B11 TiAu (P4/nmm) | r²SCAN | average on-site force constant of Ti: 154 N/m | average on-site force constant of Au: 122 N/m
In2S2Se (Cc) | PET-OMat-S (machine-learned potential) | minimum optical phonon frequency ω_min at the Γ point (imaginary modes negative): 41.18 cm⁻¹
cubic perovskite NdAlO3, valence-band holes | HSE | Seebeck coefficient S at T = 900 K and doping concentration 1e+18 cm⁻³: 792 uV/K | Seebeck coefficient S at T = 900 K and doping concentration 1e+19 cm⁻³: 594 uV/K | Seebeck coefficient S at T = 900 K and doping concentration 1e+20 cm⁻³: 397 uV/K | Seebeck coefficient S at T = 900 K and doping concentration 1e+21 cm⁻³: 211 uV/K
LaCu (P6_3/mmc) | r²SCAN | K0: 21 GPa
RbBiOsO6 (P312) | r²SCAN | conduction-band effective mass parallel to the ab plane: 2.0 m0 | me* along c: 24 m0
Pb3Zn3S2Se4 (Cm) | r2SCANh | calculated direct gap Eg,dir: 1.875 eV
Ti6Sn2C (Fm-3m) | r²SCAN | EFG tensor eigenvalue Vzz for Ti: -9.22 ×10²¹ V/m² | EFG asymmetry parameter η at the Ti site: 0.00 | absolute value of eQV_zz/h at the titanium nucleus: 55.1 MHz | max. NQR freq. (Ti): 11.8 MHz | EFG tensor eigenvalue Vzz for Sn: 0.00 ×10²¹ V/m² | EFG tensor eigenvalue Vzz for C: 0.00 ×10²¹ V/m²
Ca2PdAu3In2 (P3m1) | HSE | DOS within ~0.2 eV of EF: 0.381 states/eV per atom
NbTe3O9 (Cc) | r2SCAN shifted to the HSE06 gap | long-wavelength index of refraction: 2.23 | high-frequency dielectric constant ε∞: 4.96 | RI at 589 nm: 2.08 | optical anisotropy Δn in the long-wavelength limit: 0.293 | Δn(589 nm): 0.466 | direct absorption onset at α = 1 μm⁻¹: 1.45 eV
V(SO4)2 (P1) | r2SCAN+U | magnetic polarization J: 0.083 T
La6Bi2AsTe3 (C2/m) | r2SCAN+rVV10 (remark: metallic, and in good metals electrons carry most of the heat) | B/G: 1.84 | speed of sound (longitudinal): 3.81 km s⁻¹ | shear-wave speed cs: 2.14 km s⁻¹ | mean sound velocity vm: 2.38 km s⁻¹ | θ_Debye: 219 K | κ_min: 0.43 W/(m K)
Cs3ZnH5 (I4/mcm), Al dopant on a Zn site (Al_Zn) | DD-RSH-CAM (remark: further charges may be stable) | (+/0) level relative to the valence band maximum: 4.25 eV | (+/0) level's depth below the conduction band minimum: 0.85 eV | (0/-) level relative to the valence band maximum: 4.33 eV | (0/-) level's depth below the conduction band minimum: 0.77 eV
LaPdAgAl2 (P4/nmm) | r²SCAN | interband ε2 at 0.5 eV: 89 | interband ε2 at 0.75 eV: 47 | interband ε2 at 1 eV: 28 | interband ε2 at 1.25 eV: 19 | interband ε2 at 1.5 eV: 17 | interband ε2 at 2 eV: 12
Mg2Pb2SSe3 (P3m1) | vdW-DF-cx (remark: without LO-TO splitting) | ω_max(Γ): 339 cm⁻¹
PtCuSb4 (P2_1/c) | r²SCAN | electronic density of states at the Fermi level N(EF): 0.44 per eV per atom
LaRh2Si2 (I4/mmm) | r²SCAN | ε1 at 633 nm: 1.6 | imaginary permittivity ε″ at 633 nm: 15
Cs2Po (Fm-3m) | r2SCAN+rVV10 (remark: without LO-TO splitting) | ω_max(Γ): 64 cm⁻¹
VIr (Cmmm) | r²SCAN | volume-normalized absorption cross section of a small nanosphere in water (400–700 nm): 6.7 μm²/μm³ | volume-normalized absorption cross section of a small nanosphere in water (700–1350 nm): 2.7 μm²/μm³
SrGe4O9 (P321) | r²SCAN | max. longitudinal piezo coefficient e: 0.01 C/m2 | highest longitudinal piezoelectric charge constant d: 0.0 pC/N | maximum shear piezoelectric response d_shear: 2.1 pC/N | absolute value of the hydrostatic piezoelectric charge coefficient: 0.0 pC/N | highest longitudinal piezoelectric coefficient g: 0.1 mV m/N | largest squared thickness coupling factor: 0.0 %
RbAg5F8 (C2/m) | r²SCAN | occupation n_4p per Rb atom: 6.0 | DOS-weighted average of E − EF over occupied Rb 4p states: -9.17 eV | occupation n_4d per Ag atom: 9.7 | DOS-weighted average of E − EF over occupied Ag 4d states: -2.16 eV | occupation n_2p per F atom: 5.7 | DOS-weighted average of E − EF over occupied F 2p states: -3.82 eV
ZrNb2Fe5 (R3m), double counting: fixed, bands: pbesol, kelvin: 300 | PBEsol+DMFT at 300 K with a fixed double counting | share of the density of states projected onto magnetic ions at the poorer gap edge in dynamical mean-field theory (0 if there is no gap or a wide band sets it): 0.00 %
Mg2BrI3 (Pm), sheet, 2 layers | rVV10 | cleavage energy: 0.26 J/m^2
(110)-oriented Ac3AlS6 surface (Cmc2_1) | band alignment in G0W0 (on r2SCAN's bands) (remark: about 0.5 eV less on a face of like energy) | ionisation energy of the most stable surface (G₀W₀): 6.52 eV | E_vac − E_CBM (G_0W_0): 2.62 eV
SrLa4Zn5 (P4/mmm) | r²SCAN | cell volume per atom: 27.0 Å3/atom